crystal  space group  system  functional  remark  result  measured
FeCo  Imma, orthorhombic  -  DFT (r2SCAN)  -  energy above hull 54 meV/atom; cohesive energy 4.86 eV/atom; states at Fermi level 0.46 per eV per atom; unenhanced Sommerfeld coefficient 2.16 mJ/(mol K²); density 8.37 g/cm³  FeCo (phase not stated): density 8.3 g/cm³ (Permendur, nominal 50% Co)
Sc3RuPd2Ga3  P-62m, hexagonal  -  DFT (r2SCAN)  -  energy above hull 2 meV/atom; cohesive energy 4.71 eV/atom; states at Fermi level 0.61 per eV per atom; unenhanced Sommerfeld coefficient 12.87 mJ/(mol K²); density 7.21 g/cm³  -
YScInGa  P4mm, tetragonal  -  DFT (r2SCAN)  -  energy above hull 86 meV/atom; cohesive energy 3.93 eV/atom; states at Fermi level 0.55 per eV per atom; unenhanced Sommerfeld coefficient 5.16 mJ/(mol K²); density 5.88 g/cm³  -
Pd5Cu2Zn2  Cm, monoclinic  -  DFT (r2SCAN)  -  energy above hull 90 meV/atom; cohesive energy 3.76 eV/atom; states at Fermi level 0.30 per eV per atom; unenhanced Sommerfeld coefficient 6.39 mJ/(mol K²); density 10.51 g/cm³  -
ScHf2Ni4Si4  Immm, orthorhombic  -  DFT (r2SCAN)  -  energy above hull 0.0 meV/atom; cohesive energy 5.79 eV/atom; states at Fermi level 0.57 per eV per atom; unenhanced Sommerfeld coefficient 14.6 mJ/(mol K²); density 8.09 g/cm³; formation energy with spin-orbit coupling -0.876 eV/atom  -
Mn2SiGe  P21, monoclinic  under biaxial strain of -0.8% in the (001) plane  PBEsol+DMFT  -  electronic heat capacity coefficient γ 25.404 mJ/(mol K²)  -
Ni2Pt3  P4/m, tetragonal  -  PBEsol, harmonic  -  ratio of the lowest phonon gap's upper edge to its lower (1 if there is no gap) by PBEsol 1; zero-point energy by PBEsol 28.3 meV per atom; vibrational entropy at 298 K by PBEsol 175.5 J/(mol K)  -
Zr2VFe3  P63/mmc, hexagonal  (10-10) slab, 4.3 Å thick film  PBEsol+DMFT  -  electronic heat capacity coefficient γ 99.18 mJ/(mol K²)  -
La2PtSi  P21/m, monoclinic  -  DFT (r2SCAN)  -  energy above hull 43 meV/atom; cohesive energy 5.56 eV/atom; states at Fermi level 0.50 per eV per atom; unenhanced Sommerfeld coefficient 4.72 mJ/(mol K²); density 7.98 g/cm³; formation energy with spin-orbit coupling -0.994 eV/atom  -
PuPd5Al2  I4/mmm, tetragonal  -  DFT (r2SCAN)  -  energy above hull 0.0 meV/atom; cohesive energy 4.72 eV/atom; states at Fermi level 0.27 per eV per atom; unenhanced Sommerfeld coefficient 5.04 mJ/(mol K²); density 10.71 g/cm³; formation energy with spin-orbit coupling -0.858 eV/atom  -
Mg8In2Sn  C2/m  -  DFT (r2SCAN)  -  energy above hull 58 meV/atom; cohesive energy 2.07 eV/atom; states at Fermi level 0.38 per eV per atom; unenhanced Sommerfeld coefficient 9.9 mJ/(mol K²); density 3.64 g/cm³; formation energy with spin-orbit coupling -0.095 eV/atom  -
La4NiTe  P21/m, monoclinic  -  DFT (r2SCAN)  -  energy above hull 78 meV/atom; cohesive energy 4.42 eV/atom; states at Fermi level 0.80 per eV per atom; unenhanced Sommerfeld coefficient 11.34 mJ/(mol K²); density 6.51 g/cm³; formation energy with spin-orbit coupling -0.643 eV/atom  -
glassy HfO2-Y2O3-Ta2O5 (molar ratio 71.8:21.8:6.4)  -  -  r2SCAN+rVV10  a learned potential made the glass  vibrational entropy at 300 K 2.51 k_B per atom; zero-point energy 65.3 meV/atom  -
ZrNiCu  Cmcm, orthorhombic  -  DFT (r2SCAN)  -  energy above hull 0.0 meV/atom; cohesive energy 5.09 eV/atom; states at Fermi level 0.53 per eV per atom; unenhanced Sommerfeld coefficient 3.75 mJ/(mol K²); density 8.02 g/cm³  -
ZnBeTe2  P-4m2, tetragonal  -  r2SCAN+rVV10  -  isochoric heat capacity (50 K) 32.4 J/(mol K); isochoric heat capacity (100 K) 58.8 J/(mol K); isochoric heat capacity (200 K) 81.6 J/(mol K); isochoric heat capacity (298 K) 90.0 J/(mol K); isochoric heat capacity (600 K) 97.2 J/(mol K); isochoric heat capacity (1000 K) 98.8 J/(mol K)  -
Heusler ScPd2Sn  Fm-3m  -  DFT (r2SCAN)  -  energy above hull 0.0 meV/atom; cohesive energy 4.76 eV/atom; states at Fermi level 0.42 per eV per atom; unenhanced Sommerfeld coefficient 4.00 mJ/(mol K²); density 8.94 g/cm³; formation energy with spin-orbit coupling -0.883 eV/atom  -